Crystal; Symmetry; Method; Result
LiBe4P3; Cmcm, No. 63; r2SCAN; "unit cell volume (Z = 4) 425.6 Å³; volume per atom 13.30 Å³"
LiAg2SO4F; P-42m; TPSS; unit cell volume (Z = 1) 117.8 Å³